Simulation summary

r2SCAN+rVV10 gives Fe3RuS8 (R-3) a cell volume V (hexagonal axes) of 486.0 Å³ and a number of atoms in the cell of 36.

PBEsol gives V3W (Immm) (remark: doubtful: it relaxed to a cell whose proportions differ from the given one's by over 8%) a cell volume V of 109.2 Å³, a number of formula units Z of 2 and a volume per atom of 13.64 Å³.